Calculated properties

AlB2-type chromium diboride was studied in vdW-DF-cx, where its unit-cell volume equals 22.77 Å³ and its number of formula units Z equals 1.
Within DFT (LDA), monoclinic ScIn2YN4 (C2/m, no. 12) is found to have a unit-cell volume (16 atoms) of 199.0 Å³.
hexagonal PuMn2 (P63/mmc, no. 194) was studied in DFT-PBEsol, where its unit-cell volume equals 171.4 Å³ and its number of atoms in the cell equals 12.
Within DFT (r2SCAN), LiPd4InSi (P4/mmm) is found to have a unit-cell volume of 107.9 Å³ and a number of formula units Z of 1.
Within DFT-PBE, tetragonal Hf2N2O (I4/mmm, no. 139) is found to have a unit-cell volume (Z = 2) of 171.3 Å³ and a volume per atom of 17.13 Å³.
V2Co (I4/mcm) was studied in BEEF-vdW, where its unit-cell volume (Z = 4) equals 152.3 Å³ and its volume per atom equals 12.70 Å³.
cubic HgZn3 (Pm-3m, no. 221) was studied in DFT (r2SCAN), where its unit-cell volume equals 66.12 Å³, its number of formula units Z equals 1 and its volume per atom equals 16.53 Å³.
Within DFT (LDA), cubic Bi5Se8 (F-43m, no. 216) is found to have a unit-cell volume of 1666 Å³ and a number of atoms in the cell of 52.